Simulation summary

Formula; Space group; Functional; Result
MnSb2S4; #12; r2SCAN+rVV10; "hole effective mass at 7° from the a axis 0.66 m₀; effective mass of holes in the b direction 0.83 m₀; hole effective mass at 7° from the normal to the ab plane 4.5 m₀"
Ba3PbZr2O9; #164; r²SCAN; "m* of holes parallel to the (001) plane 2.1 m₀; hole eff. mass (c direction) 2.1 m₀"
RbVF4; #15; r2SCAN+U; "hole eff. mass (c direction) 6.4 m₀; effective mass of holes in the b direction 6.8 m₀"
Cs2AuNbS4; #70; r2SCAN+rVV10; "hole effective mass along a 1.1 m₀; hole eff. mass (c direction) 1.2 m₀; effective mass of holes in the b direction 3.8 m₀"
AgVO2F2; #11; r²SCAN; "hole effective mass at 9° from the normal to the ab plane 5.0 m₀; effective mass of holes in the b direction 8.0 m₀; hole effective mass at 9° from the a axis 12 m₀"
Na2Sn2S3; #8; r2SCAN+rVV10; "hole effective mass along a 0.48 m₀; effective mass of holes in the b direction 1.1 m₀; effective hole mass along the ab-plane normal 3.7 m₀"
C3H16N6O2S3; #15; r2SCAN+rVV10; "effective mass of holes in the b direction 15 m₀; hole effective mass along a 16 m₀"
SrYCuSeS2; #63; r²SCAN; "hole effective mass along a 0.53 m₀; hole eff. mass (c direction) 1.1 m₀; effective mass of holes in the b direction 5.2 m₀"
Tl2IBr3; #72; r2SCAN+rVV10; "hole eff. mass (c direction) 0.87 m₀; hole effective mass along a 0.97 m₀; effective mass of holes in the b direction 1.5 m₀"
Mg(OH)F; P212121; r²SCAN; "hole eff. mass (c direction) 2.8 m₀; effective mass of holes in the b direction 7.2 m₀; hole effective mass along a 9.7 m₀"
Ba(ClO4)2; #70; r²SCAN; "effective mass of holes in the b direction 5.3 m₀; hole effective mass along a 6.2 m₀"
KHSeO3; #2; r²SCAN; "effective hole mass 6° away from the [011] direction 2.1 m₀; effective hole mass 6° away from the [01−1] direction 4.2 m₀; hole effective mass at 5° from the normal to the bc plane 26 m₀"
Ra4PbF10; #166; r²SCAN; m* of holes parallel to the (001) plane 3.9 m₀
NaPbVO4; #11; r2SCAN+rVV10; "hole effective mass at 6° from the normal to the ab plane 1.2 m₀; hole effective mass at 6° from the a axis 2.2 m₀; effective mass of holes in the b direction 3.2 m₀"
C24H22O4; #2; r2SCAN+rVV10; "hole mass m_h at 7° off the b-axis 3.3 m₀; effective hole mass 25° away from the [101] direction 19 m₀; effective hole mass 14° away from the [10−1] direction 43 m₀"
Na2Sr5Cl12; #12; r2SCAN+rVV10; "effective mass of holes in the b direction 0.81 m₀; hole effective mass at 5° from the c axis 43 m₀"
Yb2SI2; #166; r2SCAN+rVV10; m* of holes parallel to the (001) plane 9.8 m₀
Rb3Bi3ZrS8; #166; r2SCAN+rVV10; "m* of holes parallel to the (001) plane 0.70 m₀; hole eff. mass (c direction) 4.8 m₀"
Li4SrN2; #141; r²SCAN; m* of holes parallel to the (001) plane 3.1 m₀
LiHCO3; #2; r2SCAN+rVV10; "effective hole mass 14° away from the [011] direction 2.0 m₀; effective hole mass 12° away from the [1−11] direction 2.9 m₀; hole effective mass at 16° from the a axis 30 m₀"
LiBi2PdO6; #146; r²SCAN; "m* of holes parallel to the (001) plane 7.4 m₀; hole eff. mass (c direction) 17 m₀"
C24H24MnN2O8; #2; r2SCAN+rVV10; hole effective mass along a 9.9 m₀
Ca2CeThN4; #10; r²SCAN; "hole effective mass at 3° from the c axis 0.93 m₀; effective mass of holes in the b direction 1.4 m₀; hole effective mass at 3° from the normal to the bc plane 4.8 m₀"
CaLa3Co2O8; Cm; r2SCAN+U; "hole eff. mass (c direction) 0.25 m₀; effective mass of holes in the b direction 2.6 m₀"